When orthorhombic Ca₄Ga₅As (Amm2) is calculated with r2SCAN, the unit cell volume is 477.6 Å³ and the number of formula units Z is 2. We ran SevenNet-l3i5 (machine-learned potential) on orthorhombic Mn₈GaGe₃ (Amm2) (remark: doubtful: it relaxed to a cell whose proportions differ from the given one's by over 8%) and found that its conventional cell volume is 312.3 Å³ and its number of formula units Z is 2. When rhombohedral Li₂TaNbO₆ (R3) is calculated with PET-OMat-S (machine-learned potential), the unit-cell volume (hexagonal axes) is 328.0 Å³ and the number of formula units Z is 3. We ran PBE on hexagonal YNi₃Ga₂ (P6/mmm) and found that its conventional cell volume is 272.3 Å³ and its number of atoms in the cell is 18. We ran PBEsol on rhombohedral CsNaPtH₂ (R3m) and found that its unit cell volume (hexagonal axes) is 399.0 Å³, its number of formula units Z is 3 and its volume per atom is 26.60 Å³. We ran PBE+D3(BJ) on hexagonal SnSSe (P6₃mc) and found that its volume of the unit cell (Z = 2) is 143.8 Å³ and its volume per atom is 23.96 Å³. When tetragonal Ba₄Se₃S (I4/mmm) is calculated with r2SCAN+rVV10, the unit-cell volume is 563.7 Å³ and the number of formula units Z is 2. We ran PBE on monoclinic Ca₂Pt₂Ge (C2/c) and found that its conventional cell volume is 430.4 Å³ and its number of atoms in the cell is 20. We ran PBEsol on tetragonal FrLiHgSe₂ (I4̄m2) and found that its cell volume V is 282.0 Å³, its number of formula units Z is 2 and its volume per atom is 28.20 Å³. We ran PBEsol on orthorhombic MnB₄ (manganese tetraboride) (Immm) and found that its unit-cell volume is 72.12 Å³, its number of atoms in the cell is 10 and its volume per atom is 7.212 Å³. We ran r2SCAN+rVV10 on Zn4S3Te (Pmm2) and found that its volume of the unit cell is 174.2 Å³, its number of formula units Z is 1 and its volume per atom is 21.77 Å³. When YGe3 (Cmcm) is calculated with r2SCAN+D3(BJ)-ATM, the cell volume is 326.6 Å³ and the number of atoms in the cell is 16.